First-principles data

Within r2SCAN+U, CaMn2ZrO6 (R3) is found to have a 3d-projected electron count per Mn site in the occupied bands of 5.0, a VBM-referenced center of mass of the occupied Mn 3d partial DOS of -4.00 eV, a 4d-projected electron count per Zr site in the occupied bands of 1.8, a VBM-referenced center of mass of the occupied Zr 4d partial DOS of -4.67 eV, a 2p-projected electron count per O site in the occupied bands of 5.1 and a VBM-referenced center of mass of the occupied O 2p partial DOS of -3.81 eV.
Within r²SCAN, Mn3Pd5 (P4/mmm) is found to have a ΔHf of -0.5 eV atom⁻¹.
Cs2AgMnCl5 (Cmc21) was studied in r2SCAN+U+rVV10, where its EFG Vzz (Ag) equals 5.52 ×10²¹ V/m², its EFG asymmetry parameter η at the Ag site equals 0.57, its EFG Vzz (Mn) equals -2.62 ×10²¹ V/m², its EFG asymmetry parameter η at the Mn site equals 0.00, its magnitude of the Mn quadrupole coupling constant equals 20.9 MHz and its Mn NQR frequency ν_NQR (highest line) equals 6.27 MHz.
F replacing O neighboring F replacing O in monoclinic zirconium dioxide was studied in HSE06, where its binding energy (Fermi level at the host's own trapped hole's level, positive = bound) equals -0.17 eV, its binding energy (Fermi energy at mid-gap, positive = bound) equals -0.17 eV, its binding energy (Fermi energy at the conduction band edge, positive = bound) equals 0.13 eV and its binding energy (neutral pair from neutral constituents, positive = bound) equals 0.13 eV.
Cu2HfTeSeS (C2/m) was studied in r2SCAN shifted to the HSE06 gap, where its calculated blueshift of the absorption onset from the bandgap equals 0.29 eV, its lowest photon energy with direct absorption coefficient α_dir ≥ 10 μm⁻¹ equals 1.96 eV, its coefficient of direct absorption for 589 nm light equals 14 per μm and its ideal solar conversion efficiency of a 0.5 micron thick PV cell without phonon-assisted absorption equals 20.2 %.
BaZn2GaSi (I4mm) was studied in r²SCAN, where its density of states at the Fermi level equals 0.31 per eV per atom.
Tl5Ca3Br12 (P-62m) was studied in r2SCAN+rVV10, where its volume per atom equals 32 Å^3/atom.
Rb3Fe2GaO6 (P21) was studied in HSE06, where its magnetic moment equals 0.0 μB/atom.
Within HSE06 + SOC, Cu2GaAlTe4 (I-4) is found to have a Seebeck coefficient Sa of the undoped material at 900 K of -138 μV/K and a Sc (undoped, 900 K) of -9 μV/K.
C26H22N4O2 (P-1) was studied in r2SCAN+rVV10, where its ΔHf equals -0.1 eV atom⁻¹.
ZnAl2GeN4 (I-42m) was studied in strained cells' stresses (r2SCAN+rVV10), where its P-wave modulus (AMSET input) equals 358 GPa.
Within r2SCAN+U, RbVBP2O8(OH) (P21/c) is found to have a magnitude of the V quadrupole coupling constant of 9.85 MHz, a V NQR frequency ν_NQR (highest line) of 2.10 MHz, an EFG Vzz (H) of 4.31 ×10²¹ V/m², an EFG asymmetry parameter η at the H site of 0.07, a magnitude of the H quadrupole coupling constant of 0.298 MHz and a H NQR frequency ν_NQR (highest line) of 0.228 MHz.
Within r2SCAN+rVV10, fcc Au(100)/sodalite-type Ca4Al6O13(100) is found to have a d_min (film–substrate) of 2.26 Å and an interface dipole barrier of 1.75 eV.
Within PBEsol, the (001) surface of Ta2NbW3Mo6 (Immm) (6.7 Å film) is found to have a work function φ of 4.8 eV.
Mg3Ir2Al7 (C2/c) was studied in r²SCAN, where its minimum Ir–Al interatomic distance equals 2.45 Å and its minimum Mg–Ir interatomic distance equals 2.65 Å.
Within r²SCAN, La8AuGa2 (C2/m) is found to have a reflectance at 450 nm of 65 %, a reflectance at 550 nm of 65 %, a reflectance at 633 nm of 65 % and a reflectance at 650 nm of 65 %.
Within r²SCAN, LiDyZrS4 (Imma) is found to have an electron band mass of 0.56 m_e.
W8Mn (I4/mmm) was studied in r²SCAN, where its EFG Vzz (Mn) equals -0.92 ×10²¹ V/m², its EFG asymmetry parameter η at the Mn site equals 0.00, its magnitude of the Mn quadrupole coupling constant equals 7.34 MHz and its Mn NQR frequency ν_NQR (highest line) equals 2.20 MHz.
Ba2AuSi (R3m) was studied in OFR2, where its volume per atom equals 38 Å^3/atom.
Within r2SCAN+rVV10, NaInSe2 (R-3m) is found to have a ΔHf of -1.0 eV atom⁻¹.
Electrons in Zr2Pd2InSb (I-42d) was studied in HSE06 + SOC, where its thermoelectric power at 600 K and a carrier density of 1e+18 cm⁻³ equals -560 μV/K, its thermoelectric power at 600 K and a carrier density of 1e+19 cm⁻³ equals -428 μV/K, its thermoelectric power at 600 K and a carrier density of 1e+20 cm⁻³ equals -235 μV/K and its thermoelectric power at 600 K and a carrier density of 1e+21 cm⁻³ equals -76 μV/K.
Within r²SCAN, La2Zn4Al3Sn (P-4m2) is found to have a bulk resistivity times mean free path along the axis where the product is largest of 45.8 ×10⁻¹⁶ Ω m².
ordered In0.75Ga0.25Bi (P-43m) was studied in r2SCAN+rVV10, where its volume per atom equals 32 Å^3/atom.
Within r²SCAN, TiCuAl2 (P4/mmm) is found to have a reflectance at 450 nm of 44 %, a reflectance at 550 nm of 48 %, a reflectance at 633 nm of 45 % and a reflectance at 650 nm of 45 %.